Simulation summary

Bi2Ca2Sr2O (space group I4/mmm, tetragonal) / r²SCAN+rVV10 / unit cell volume (14 atoms): 396.2 Å³
Cu2Si3P5 (space group Cm, monoclinic) / DFT (r2SCAN) / unit cell volume: 354.8 Å³ / number of atoms in the cell: 20
Pd5Mg4 (space group I4/mmm, tetragonal) / DFT (r2SCAN) / unit cell volume: 279.7 Å³ / number of formula units Z: 2
Ga5ScAs (space group Cmcm, orthorhombic) / DFT (r2SCAN) / unit cell volume (112 atoms): 2266 Å³
Al3NiLuLa2Ge2 (space group Amm2, orthorhombic) / PET-OMat-S (machine-learned potential) / unit cell volume: 379.0 Å³ / number of atoms in the cell: 18
Sn4Al2Sr3 (space group C2/m, monoclinic) / DFT (PBEsol) / unit cell volume (18 atoms): 515.3 Å³
Ta3O7F (space group Cmmm) / hybrid DFT (HSE06) / unit cell volume (Z = 2): 264.2 Å³
Ru3W4 (space group R3m, rhombohedral) / r²SCAN+D3(BJ)-ATM+SOC / unit cell volume (hexagonal axes): 317.2 Å³ / number of formula units Z: 3